First-principles data

- BiFeO3 [R-3]: DFT-HSE06 cell volume V (hexagonal axes) 1492 Å³, number of atoms in the cell 90, volume per atom 16.58 Å³
- AlGa [Amm2]: MACE-MPA-0 (machine-learned potential) cell volume V 217.8 Å³, number of formula units Z 6
- CaNi2Ge2 [I4/mmm]: DFT-r2SCAN cell volume V 164.1 Å³, number of formula units Z 2
- RhAlBr6 [C2]: HSE06+D3 cell volume V 438.2 Å³, number of formula units Z 2
- Cd₃S₂Se [P3m1, #156]: PET-OMat-S (machine-learned potential) cell volume V 164.2 Å³, number of formula units Z 1, volume per atom 27.36 Å³
- GeSiCSn [Pmm2]: DFT-PBEsol cell volume V (Z = 1) 71.79 Å³, volume per atom 17.95 Å³
- arsenic pentafluoride [I4/m, #87]: r²SCAN+rVV10 cell volume V 145.9 Å³, number of formula units Z 2
- SbPTe [P4/nmm]: r²SCAN+D3(BJ) cell volume V 150.1 Å³, number of formula units Z 2
- AgInTe₂O₈ [C2/m, #12]: r²SCANh cell volume V (24 atoms) 381.5 Å³, volume per atom 15.90 Å³
- indium monosulfide [I4/mcm, #140]: r²SCAN+rVV10 cell volume V 397.3 Å³, number of atoms in the cell 16
- K2O [R-3m]: vdW-DF3-opt2 cell volume V (hexagonal axes, Z = 6) 418.7 Å³
- CaBe(CO₃)₂ [P-4, #81]: DFT-r2SCAN cell volume V (10 atoms) 139.1 Å³